| compound | method | unit cell volume [Å³] | number of atoms in the cell | volume per atom [Å³] |
|---|---|---|---|---|
| cubic double perovskite barium magnesium tungstate | HSE06 | 531.2 | 40 | 13.28 |